DFT results

## ScIr2C2 (P-3m1)
r²SCAN results
theoretical density: 12.44 g/cm³
atomisation energy per atom: 6.94 eV per atom
electronic density of states at the Fermi level N(E$_F$): 0.31 per eV per atom

## ZrBa$_2$NaN$_3$ (P4/nmm, #129)
r²SCAN results
theoretical density: 5.40 g/cm³
decomposition energy (negative if stable): 142 meV atom⁻¹
atomisation energy per atom: 4.52 eV per atom

## CaCu4P2 (R-3m)
HSE results
theoretical density: 5.62 g/cm³
decomposition energy (negative if stable): 23 meV atom⁻¹

## CsMo2O3(PO4)2 (P21/c)
r2SCAN+U results
theoretical density: 3.73 g/cm³
decomposition energy (negative if stable): -5 meV atom⁻¹

## Li4MoPtSi2 (P-4m2)
r²SCAN results
theoretical density: 5.65 g/cm³
atomisation energy per atom: 3.77 eV per atom
electronic density of states at the Fermi level N(E$_F$): 0.312 per eV per atom

## Na$_3$Ge (P6$_3$/mmc, #194)
GGA-PBE results
theoretical density: 2.11 g/cm³
atomisation energy per atom: 1.76 eV per atom
electronic density of states at the Fermi level N(E$_F$): 0.97 per eV per atom

## TaTi$_4$HgF$_4$ (R3m, #160)
r2SCAN+rVV10 results
theoretical density: 7.22 g/cm³
decomposition energy (negative if stable): 80 meV atom⁻¹
atomisation energy per atom: 5.18 eV per atom
electronic density of states at the Fermi level N(E$_F$): 0.42 per eV per atom

## GaInBi$_2$O$_6$ (Pm, #6)
r2SCAN+rVV10 results
theoretical density: 8.14 g/cm³
decomposition energy (negative if stable): 51 meV atom⁻¹
atomisation energy per atom: 4.39 eV per atom

## sodium orthoborate (Pnma, #62)
r²SCAN results
theoretical density: 2.57 g/cm³
atomisation energy per atom: 4.70 eV per atom

## CdGaBO4 (I-4)
r²SCAN results
theoretical density: 5.31 g/cm³

## Bi$_4$Pt$_3$Th$_3$ (I$\bar{4}$3d, #220)
r2SCAN+rVV10 results
theoretical density: 13.84 g/cm³
decomposition energy (negative if stable): -142 meV atom⁻¹
atomisation energy per atom: 5.80 eV per atom

## ZnLi$_2$Si (P6$_3$/mmc, #194)
r²SCAN results
theoretical density: 2.80 g/cm³
decomposition energy (negative if stable): 103 meV atom⁻¹
atomisation energy per atom: 2.54 eV per atom
electronic density of states at the Fermi level N(E$_F$): 0.11 per eV per atom

## ordered Mg$_{0.8}$Zn$_{0.2}$O (I4/m, #87), without spin polarization
r²SCAN results
theoretical density: 4.30 g/cm³
atomisation energy per atom: 4.94 eV per atom

## Pt$_2$RbS$_3$ (R$\bar{3}$m, #166)
r²SCAN results
theoretical density: 6.47 g/cm³
decomposition energy (negative if stable): -66 meV atom⁻¹
atomisation energy per atom: 4.32 eV per atom

## AuCaAs (P6$_3$/mmc, #194)
r2SCAN+rVV10 results
theoretical density: 7.86 g/cm³
decomposition energy (negative if stable): -115 meV atom⁻¹
atomisation energy per atom: 4.01 eV per atom
electronic density of states at the Fermi level N(E$_F$): 0.03 per eV per atom

## RbFeF4 (Pbcn)
r2SCAN+U results
theoretical density: 3.91 g/cm³

## CuTl$_2$F$_4$ (I4/mmm, #139)
r2SCAN+rVV10 results
theoretical density: 7.92 g/cm³
decomposition energy (negative if stable): 3 meV atom⁻¹
atomisation energy per atom: 3.68 eV per atom

## Ba(AsF6)2 (P-4m2)
r2SCAN+rVV10 results
theoretical density: 3.61 g/cm³
decomposition energy (negative if stable): 23 meV atom⁻¹
atomisation energy per atom: 4.02 eV per atom

## Na2SnO2 (C2/c)
r2SCAN+rVV10 results
theoretical density: 4.07 g/cm³
decomposition energy (negative if stable): 20 meV atom⁻¹
atomisation energy per atom: 3.91 eV per atom

## La$_3$Si$_3$Cl$_2$ (C2/m, #12)
r2SCAN+rVV10 results
theoretical density: 4.70 g/cm³
decomposition energy (negative if stable): -39 meV atom⁻¹
atomisation energy per atom: 5.26 eV per atom
electronic density of states at the Fermi level N(E$_F$): 0.29 per eV per atom

## BeCu$_2$SiO$_4$ (C222, #21)
r²SCAN results
theoretical density: 4.50 g/cm³
atomisation energy per atom: 5.42 eV per atom

## marcasite-type ruthenium diantimonide
r²SCAN results
theoretical density: 8.87 g/cm³
decomposition energy (negative if stable): -139 meV atom⁻¹
atomisation energy per atom: 4.08 eV per atom
expt.: density 9.063 g/cm³ (loellingite, 298 K)

## AuYCl$_6$ (C2, #5)
r2SCAN+D4 results
theoretical density: 3.55 g/cm³
decomposition energy (negative if stable): 102 meV atom⁻¹

## InZnNi3S2 (R-3m)
r²SCAN results
theoretical density: 6.56 g/cm³
decomposition energy (negative if stable): 112 meV atom⁻¹
atomisation energy per atom: 3.80 eV per atom
electronic density of states at the Fermi level N(E$_F$): 0.38 per eV per atom

## Ni$_2$LaGe$_2$ (I4/mmm, #139)
r2SCAN+rVV10 results
theoretical density: 7.79 g/cm³
decomposition energy (negative if stable): -26 meV atom⁻¹
atomisation energy per atom: 5.15 eV per atom
electronic density of states at the Fermi level N(E$_F$): 0.78 per eV per atom

## PdLi$_2$O$_3$ (C2/m, #12)
GGA-PBE results
theoretical density: 4.99 g/cm³
decomposition energy (negative if stable): -114 meV atom⁻¹
atomisation energy per atom: 4.01 eV per atom

## YbMgGe (P-62m)
r²SCAN results
theoretical density: 6.76 g/cm³
atomisation energy per atom: 3.21 eV per atom
electronic density of states at the Fermi level N(E$_F$): 0.10 per eV per atom

## actinium oxyiodide (P4/nmm, #129)
r2SCAN+rVV10 results
theoretical density: 7.35 g/cm³
decomposition energy (negative if stable): -191 meV atom⁻¹
atomisation energy per atom: 5.82 eV per atom

## NiK$_2$P$_2$ (Cmcm, #63)
r2SCAN+rVV10 results
theoretical density: 2.77 g/cm³
decomposition energy (negative if stable): -31 meV atom⁻¹
atomisation energy per atom: 3.35 eV per atom

## CoMnVB$_2$ (Imm2, #44)
r²SCAN results
theoretical density: 6.83 g/cm³
atomisation energy per atom: 5.50 eV per atom
electronic density of states at the Fermi level N(E$_F$): 0.50 per eV per atom

## Y2Mn3O6 (C2/m)
r2SCAN+U results
theoretical density: 5.07 g/cm³
decomposition energy (negative if stable): 88 meV atom⁻¹

## Mn$_2$NF (Cm, #8)
r²SCAN results
theoretical density: 4.81 g/cm³
atomisation energy per atom: 4.32 eV per atom
electronic density of states at the Fermi level N(E$_F$): 0.034 per eV per atom